beta-GaSe, N$_{\mathrm{Se}}$ defect by r2SCAN+rVV10 with HSE06 band edges -> zero-phonon energy for electron capture at a centre of charge 0 1.66 eV, reorganisation energy λ for electron capture by a centre of charge 0 0.18 eV, mean phonon energy of the q → q − 1 electron-capture transition with q = 0 29 meV, lower limit of the Huang-Rhys parameter for electron capture at q = 0 6.1, configuration-coordinate crossing-point barrier for electron capture by the 0 charge state 3.14 eV, photoluminescence peak energy for radiative recombination of a conduction-band electron with the defect in charge state 0 1.48 eV
monoclinic Ir$_{2}$Ni$_{2}$W (C2/m) by DFT (r2SCAN) -> reflectance at 450 nm 61 %, reflectance at 550 nm 59 %, reflectance at 633 nm 61 %, reflectance at 650 nm 62 %
orthorhombic Rh$_{2}$TlO$_{4}$(0 0 1) (Pnma) by DFT (r2SCAN) -> E$_{vac}$ − E$_{F}$ 4.93 eV
trigonal Bi$_{2}$SrO$_{6}$ (P$\bar{3}$1m) by an optimally tuned hybrid with spin-orbit coupling -> calculated bandgap energy 3.28 eV; vs observed: optical gap 2.0 eV (diffuse reflectance)
hexagonal Pd$_{2}$SbTe$_{2}$ (P6$_{3}$/mmc) by r2SCAN+rVV10 -> bulk elastic modulus 70 GPa
NaGe(CO3)(PO4) (P21/m) by DFT (r2SCAN) -> hole effective mass at 8° from the c* axis 22 m0, effective hole mass parallel to b 24 m0
cubic AlPtHf(1 1 0) (F$\bar{4}$3m) by DFT (r2SCAN) -> E$_{vac}$ − E$_{F}$ 3.99 eV
rhombohedral AuOF (R$\bar{3}$), V$_{\mathrm{O}}$ defect, in equilibrium with the host's decomposition products by r2SCAN with HSE06 band edges (remark: further charges may be stable) -> formation energy at the VBM for charge state 0 1.56 eV, formation energy at the VBM for charge state -1 4.24 eV
monoclinic BiSnPd$_{2}$Ba(1 0 0) (P2$_{1}$/m), outermost layer Pd, subsurface BaBi by r2SCAN+rVV10 -> E$_{vac}$ − E$_{F}$ 3.74 eV
orthorhombic TiS$_{3}$ (Cmcm) by r2SCAN+SOC (remark: The undoped crystal's own electrons and holes change the coefficient by 10 μV/K or more up to 10¹⁹ per cm³ at 600 K and up to 10¹⁹ at 900 K, and the second set's often at heavier doping and lower temperature too. Those values hang on the gap, and on giving electrons and holes the same relaxation time. r2SCAN usually makes a gap too narrow. HSE06 gives these bands a gap of 1.00 eV) -> undoped electrical conductivity over relaxation time along the a axis at room temperature 0.00074 ×10¹⁸ per Ω m s, undoped electrical conductivity over relaxation time along the a axis at 600 K 0.11 ×10¹⁸ per Ω m s, undoped electrical conductivity over relaxation time along the a axis at 900 K 0.63 ×10¹⁸ per Ω m s, undoped electrical conductivity over relaxation time along the b axis at room temperature 0.00019 ×10¹⁸ per Ω m s, undoped electrical conductivity over relaxation time along the b axis at 600 K 0.023 ×10¹⁸ per Ω m s, undoped electrical conductivity over relaxation time along the b axis at 900 K 0.13 ×10¹⁸ per Ω m s
monoclinic Ca$_{2}$P$_{2}$O$_{7}$ (C2/m) by HISS (remark: without LO-TO splitting) -> ω$_{max}$(Γ) 1155 cm^-1
tetragonal AlCuAg$_{2}$Te$_{4}$ (I$\bar{4}$) by hybrid DFT (HSE06) -> calculated bandgap energy 0.00 eV
orthorhombic AlFeY (Imma) by DFT (r2SCAN) -> logarithmic volume derivative of the magnetic moment 0.85, bulk modulus −V(∂P/∂V) 81.7 GPa
orthorhombic CuPd$_{5}$ (Cmmm) by DFT (r2SCAN) -> formation enthalpy -0.04 eV/atom
amorphous Hf$_{22.4}$Al$_{15.5}$O$_{50.3}$N$_{11.8}$ by r2SCAN with HSE06's shift (remark: a learned potential made the glass) -> calculated optical band gap (Tauc) 4.14 eV, RI at 633 nm 2.093
monoclinic Gd$_{2}$Si$_{2}$O$_{7}$ (P2$_{1}$/c), T/K = 300 by DFT (r2SCAN) -> lattice thermal conductivity (κ$_{l}$) along [100] 4.3 W/(m K), LTC along the b-axis 4.3 W/(m K), lattice thermal conductivity κ$_{l}$ in the c direction 4.7 W/(m K)
amorphous In39Sn39Ga22 oxide by r2SCAN+rVV10 (remark: a learned potential made the glass) -> specific heat capacity in the harmonic approximation at 500 K 0.452 J/(g K), specific heat capacity in the harmonic approximation at 600 K 0.466 J/(g K)
monoclinic Zn$_{2}$CdSe$_{3}$ (Cc) by hybrid DFT (HSE06) -> calculated direct gap E$_{g}$^dir 2.02 eV
tetragonal CrW$_{4}$ (I4/m) by DFT (r2SCAN) -> maximum ρλ over the transport axes 9.49 ×10⁻¹⁶ Ω m²
monoclinic Mo$_{2}$VLa$_{2}$TlO$_{12}$ (C2/c) by DFT (r2SCAN) -> ρ 5.75 g cm⁻³, formation energy with respect to competing phases 27 meV per atom, cohesive energy (E$_{coh}$) 6.03 eV/atom
tetragonal CdMnTi$_{2}$C (P4/mmm) by GAM (remark: doubtful: a missing or small moment may come from starting with too little spin, or none) -> near-Fermi-level density of states (DOS, window half-width ≈ 0.4 eV) 0.805 states/eV per atom
tetragonal Ti$_{4}$O$_{5}$ (I4/m), under biaxial strain of +1% in the (001) plane by DFT (PBEsol) -> V/N 10.0 Å3/atom
hexagonal Ni$_{2}$TiSi (P6$_{3}$/mmc), at the lattice parameters of ScNi$_{2}$Si by r2SCAN-L -> near-Fermi-level density of states (DOS, window half-width ≈ 0.2 eV) 0.900 states/eV per atom
rhombohedral Ga$_{6}$LiSi (R$\bar{3}$m), temperature: 900, bands: hse06, carriers: electrons, doping: 19 by strained cells' stresses (r2SCAN+rVV10) -> longitudinal modulus used as AMSET input 126 GPa